Compound	Symmetry	Theory	Elastic constant (C46) [GPa]
Mo2N3	Cm	DFT-r2SCAN	-3.2
NbYCa2O6	Pc	DFT-r2SCAN	3.6